First-principles data

Compound & Space group & Theory & Result \\
\hline
magnesium manganese sulfide Mg4MnS5 & C2/m & DFT (r2SCAN) & elastic constant (C44) 56.2 GPa; elastic constant (C55) 54.9 GPa; elastic constant (C66) 53.0 GPa; elastic constant (C15) 0.9 GPa; elastic constant (C25) 1.9 GPa; elastic constant (C35) -2.8 GPa \\
Hf6InSn intermetallic & Pm-3 & DFT (r2SCAN) & elastic constant (C11) 230 GPa; elastic constant (C12) 56.1 GPa; elastic constant (C44) 40.4 GPa \\